With DFT-r2SCAN, we obtain for CdHg2S3 (Cc, No. 9) a volume of the unit cell of 619.5 Å³ and a number of formula units Z of 4. With DFT-PBE, we obtain for Ni3In2S2 shandite a volume of the unit cell (hexagonal axes) of 348.7 Å³, a number of atoms in the cell of 21 and a volume per atom of 16.61 Å³. With DFT-r2SCAN, we obtain for ScZr2Ni2 (C2/m) a volume of the unit cell (Z = 4) of 359.6 Å³. Calculations on Ba2Mn4PbGe3 (Amm2, No. 38) with DFT-PBEsol yield a volume of the unit cell of 424.3 Å³ and a number of formula units Z of 2. Calculations on Mg6Hg2Ti4O7 (P-3m1, No. 164) with DFT-r2SCAN yield a volume of the unit cell of 225.0 Å³, a number of formula units Z of 1 and a volume per atom of 11.84 Å³. With EAM (force field), we obtain for WPd3Cu2 (P4/mmm, No. 123) (remark: doubtful: it relaxed to a cell whose proportions differ from the given one's by over 8%) a volume of the unit cell of 87.60 Å³ and a number of formula units Z of 1. With DFT-HSE06, we obtain for CaSm2BeO5 (P2_12_12_1, No. 19) a volume of the unit cell of 424.1 Å³, a number of atoms in the cell of 36 and a volume per atom of 11.78 Å³. Calculations on Mn3Co4Ge (P4/mmm, No. 123) with DFT-PBEsol yield a volume of the unit cell of 89.98 Å³ and a number of atoms in the cell of 8. Calculations on SrAgAl2Si (Imm2, No. 44) with PET-OMat-S (machine-learned potential) yield a volume of the unit cell of 210.1 Å³ and a number of atoms in the cell of 10. Calculations on V2Ir3In (P4/mmm) with DFT-PBEsol yield a volume of the unit cell of 86.90 Å³ and a number of atoms in the cell of 6. With PBEsol+D3, we obtain for CdSe (P4_2/mnm, No. 136) a volume of the unit cell (8 atoms) of 228.5 Å³. With DFT-r2SCAN, we obtain for RhSn2 (Cmce) a volume of the unit cell (Z = 8) of 492.2 Å³. Calculations on AsSBr (Ama2, No. 40) with r2SCAN+D4 yield a volume of the unit cell of 368.9 Å³, a number of formula units Z of 4 and a volume per atom of 30.74 Å³. Calculations on BaTiWO6 (P312, No. 149) with DFT-HSE06 yield a volume of the unit cell (9 atoms) of 133.2 Å³. With DFT-PBEsol, we obtain for Ti2IrCo2Al (Amm2, No. 38) a volume of the unit cell (Z = 2) of 157.4 Å³. Calculations on Mg14AgSb (P-6m2, No. 187) with DFT-PBEsol yield a volume of the unit cell (Z = 1) of 347.9 Å³.